Task: estimate the r²SCAN result for hexagonal Sc6FeGe2 (space group P-62m).
Answer: unit-cell volume 183.2 Å³ and number of formula units Z 1

Task: estimate the PBE result for rhombohedral InGaPAs (space group R3m).
Answer: unit-cell volume (hexagonal axes) 602.2 Å³ and number of atoms in the cell 24

Q: What does r²SCAN give for MgAlNS (space group P4/mmm)?
A: The unit cell volume is 50.66 Å³, the number of atoms in the cell is 4 and the volume per atom is 12.67 Å³.

Task: estimate the r²SCAN result for tetragonal TiAlGe (space group I41/amd).
Answer: unit cell volume 377.3 Å³, number of atoms in the cell 24 and volume per atom 15.72 Å³

Task: estimate the PBEsol result for ScGa3B3 (space group R3m).
Answer: conventional cell volume (hexagonal axes) 343.6 Å³ and number of formula units Z 3

Q: What does PBEsol give for Mg2Ag3In (space group P-3m1)?
A: The unit cell volume (Z = 1) is 108.6 Å³.

Task: estimate the WC result for CdPb2S3 (space group Immm).
Answer: unit cell volume (Z = 2) 288.4 Å³

Q: What does PBE+D3(BJ) give for ZrSnS4 (space group P3m1)?
A: The conventional cell volume (Z = 2) is 267.0 Å³ and the volume per atom is 22.25 Å³.

Q: What does PBEsol give for TiHfGaAl (space group Pmmm)?
A: The volume of the conventional unit cell (4 atoms) is 66.80 Å³ and the volume per atom is 16.70 Å³.

Q: What does PET-MAD-S 1.6+D3(BJ) (machine-learned potential) give for trigonal Ga4SeS3 (space group P3m1)?
A: The conventional cell volume is 177.0 Å³, the number of atoms in the cell is 8 and the volume per atom is 22.13 Å³.

Q: What does PBE+D3 give for MgO (magnesium oxide)?
A: The conventional cell volume is 75.21 Å³ and the number of atoms in the cell is 8.

Q: What does r²SCAN give for trigonal Li9Mg2GeO3 (space group P-3m1)?
A: The cell volume V is 207.1 Å³ and the number of atoms in the cell is 15.

Q: What does r2SCAN+rVV10 give for orthorhombic HfGaSb (space group Fdd2)?
A: The conventional cell volume is 475.4 Å³ and the number of formula units Z is 8.

Q: What does rVV10 give for CdHgSb4S8 (space group C2/m)?
A: The cell volume is 710.0 Å³ and the number of formula units Z is 2.

Q: What does r²SCAN give for PmPd6Zn (space group Fm-3m)?
A: The volume of the unit cell (Z = 4) is 520.6 Å³.

Q: What does PBE give for orthorhombic SnGeO4 (space group P21212)?
A: The unit cell volume is 131.2 Å³ and the number of formula units Z is 2.

Task: estimate the WC result for SbGa4As5 (space group I-4).
Answer: cell volume (20 atoms) 500.2 Å³

Q: What does r2SCAN+U+rVV10 give for trigonal KAlVBr6 (space group P-31c)?
A: The cell volume V is 544.7 Å³ and the number of formula units Z is 2.

Q: What does r2SCAN+U+rVV10 give for monoclinic Tl2AgCrBr6 (space group P21/c)?
A: The volume of the unit cell (Z = 2) is 567.0 Å³.

Task: estimate the PET-OMat-S (machine-learned potential) result for PdGa (space group Pm-3m).
Answer: conventional cell volume (2 atoms) 30.29 Å³ and volume per atom 15.14 Å³

Task: estimate the PBEsol result for trigonal BaLaO6I (space group P312).
Answer: volume of the conventional unit cell 157.8 Å³ and number of formula units Z 1

Task: estimate the r²SCAN result for tetragonal Ti3Pd4 (space group I4/mmm).
Answer: unit cell volume 217.3 Å³ and number of formula units Z 2

Q: What does LAK give for monoclinic NbAs2 (niobium diarsenide) (space group C2/m)?
A: The conventional cell volume (12 atoms) is 225.9 Å³ and the volume per atom is 18.82 Å³.

Q: What does r2SCAN+D3(BJ) give for tetragonal Y4InS3 (space group I4/mmm)?
A: The unit cell volume is 369.8 Å³ and the number of atoms in the cell is 16.